Er2CTe (P63/mmc) / r²SCAN+rVV10 (remark: 4f moments left out) / net magnetic moment 0.00 μB per formula unit
Tl2PtI6 (No. 14) / r²SCAN+rVV10 / net magnetic moment 0.00 μB per formula unit
CsCl-type YPd / r2SCAN / net magnetic moment 0.00 μB per formula unit
CeZnGeO (No. 129) / r2SCAN / net magnetic moment 0.00 μB per formula unit
Na2BeSiO4 (No. 82) / r²SCANh / net magnetic moment 0.00 μB per formula unit
La3Sn (Pm-3m) / r2SCAN (remark: the magnetic order is undecided) / net magnetic moment 0.83 μB per formula unit
AcMnCuH6 (No. 187) / r2SCAN / net magnetic moment 0.00 μB per formula unit
MnAl2O4 spinel (Fd-3m) / HSEsol / net magnetic moment 0.00 μB per formula unit
CrFeO3 (No. 148) / WC / net magnetic moment 2.0 μB per formula unit
Mn3Mo (No. 71) / OFR2 (remark: another spin order may be lower) / net magnetic moment 3.73 μB per formula unit
CaLa3Te4 (Cmmm) / LDA / net magnetic moment 0.00 μB per formula unit
Li6NI3 (No. 87) / r2SCAN / net magnetic moment 0.00 μB per formula unit
Lu2Rh3Pt (No. 166) / PBEsol / net magnetic moment 0.00 μB per formula unit
LiIn2SbO6 (R3) / r2SCAN / net magnetic moment 0.00 μB per formula unit
KAcTe2 (No. 166) / r²SCAN+rVV10 / net magnetic moment 0.00 μB per formula unit
CsYMnSe3 (No. 63) / r²SCAN+rVV10 / net magnetic moment 0.00 μB per formula unit
V5Ga4 (No. 193) / PBE / net magnetic moment 0.00 μB per formula unit
Na3NpO4 (No. 69) / r2SCAN / net magnetic moment 0.00 μB per formula unit
La3Pd2O6 (I4/mmm) / r2SCAN / net magnetic moment 0.00 μB per formula unit
La4PtCSe2 (No. 166) / r2SCAN / net magnetic moment 0.00 μB per formula unit
CoSI (F-43m) / r²SCAN+rVV10 / net magnetic moment 0.00 μB per formula unit
FeVS4 (I-4) / r2SCAN / net magnetic moment 0.00 μB per formula unit
Ca5CAs2 (No. 4) / r2SCAN / net magnetic moment 0.00 μB per formula unit
CaAgZn (No. 12) / OFR2 / net magnetic moment 0.00 μB per formula unit